Within GGA-PBE, Fe<sub>3</sub>SnC (Pm-3m) is found to have a volume of the unit cell of 56.55 Å³ and a number of atoms in the cell of 5.

CaInAl (P-6m2) was studied in r²SCAN, where its volume of the unit cell (Z = 1) equals 74.19 Å³.

CaAg<sub>4</sub>Al<sub>8</sub>Si (P4mm) was studied in r²SCAN, where its volume of the unit cell (Z = 1) equals 263.8 Å³.

SrFe<sub>2</sub>O<sub>4</sub>·H<sub>2</sub>O (Cm) was studied in r2SCAN+rVV10, where its volume of the unit cell (40 atoms) equals 420.8 Å³ and its volume per atom equals 10.52 Å³.

Ca2PdV2O8 (P-1) was studied in r2SCAN+rVV10, where its volume of the unit cell (Z = 1) equals 172.5 Å³.

Within GGA-PBEsol, ScFeC<sub>2</sub> (Amm2) is found to have a volume of the unit cell (8 atoms) of 82.17 Å³.

Ca<sub>3</sub>AsSb (Pm-3m) was studied in vdW-DF-C09, where its volume of the unit cell (5 atoms) equals 158.6 Å³ and its volume per atom equals 31.71 Å³.

Within r²SCAN, FeOF (I4<sub>1</sub>md) is found to have a volume of the unit cell (24 atoms) of 260.6 Å³.

Li2AgAsI6 (R-3) was studied in GGA-PBEsol, where its volume of the unit cell (hexagonal axes, 30 atoms) equals 912.9 Å³.

Within MEAM (force field), Ti<sub>3</sub>Co<sub>2</sub> (P4/mmm) is found to have a volume of the unit cell of 134.8 Å³ and a number of formula units Z of 2.

Within r²SCAN, Lu<sub>2</sub>Co<sub>3</sub>Ru (R-3m) is found to have a volume of the unit cell (hexagonal axes) of 278.1 Å³, a number of atoms in the cell of 18 and a volume per atom of 15.45 Å³.

Within LDA, HfGeSi<sub>2</sub>Se<sub>8</sub> (P3m1) is found to have a volume of the unit cell of 582.0 Å³ and a number of formula units Z of 1.